{"compound": "Ti", "space_group": "Fm-3m", "method": "SevenNet-l3i5 (machine-learned potential)", "cell volume [Å³]": 69.32, "number of atoms in the cell": 4}
{"compound": "ordered Sn₀.₅Ge₀.₅S", "space_group": "No. 160", "method": "optB86b-vdW", "unit cell volume (hexagonal axes, 12 atoms) [Å³]": 267.4, "volume per atom [Å³]": 22.28}
{"compound": "ZrTi3Si4", "space_group": "Pm", "method": "GGA-PBEsol", "volume of the conventional unit cell (8 atoms) [Å³]": 122.1, "volume per atom [Å³]": 15.26}
{"compound": "Mg₂Y₂Ag₃Au", "space_group": "No. 107", "method": "GGA-PBEsol", "cell volume (16 atoms) [Å³]": 325.7}
{"compound": "HfZrO4", "space_group": "P-4m2", "method": "r²SCAN", "unit cell volume [Å³]": 66.71, "number of atoms in the cell": 6}
{"compound": "Cs₃NaS", "space_group": "No. 221", "method": "HSE", "cell volume [Å³]": 322.1, "number of formula units Z": 1}
{"compound": "BaNa2GeSSe3", "space_group": "P1", "method": "GGA-PBEsol", "remark": "doubtful: it relaxed to a cell whose proportions differ from the given one's by over 8%", "unit cell volume [Å³]": 206.5, "number of atoms in the cell": 8}
{"compound": "Cs₃MnO₂(SeO₃)", "space_group": "No. 2", "method": "r²SCAN+U", "conventional cell volume (20 atoms) [Å³]": 468.8}
{"compound": "TiO₂", "space_group": "No. 154", "method": "Buckingham (force field)", "unit cell volume [Å³]": 192.6, "number of atoms in the cell": 9}
{"compound": "RbK₂TiCl₆", "space_group": "No. 148", "method": "PET-OMat-S (machine-learned potential)", "unit-cell volume (hexagonal axes) [Å³]": 970.3, "number of formula units Z": 3}
{"compound": "Cu", "method": "vdW-DF2", "unit cell volume (4 atoms) [Å³]": 51.88}
{"compound": "CrVO3", "space_group": "R3c", "method": "GGA-PBE", "volume of the conventional unit cell (hexagonal axes, 30 atoms) [Å³]": 293.6}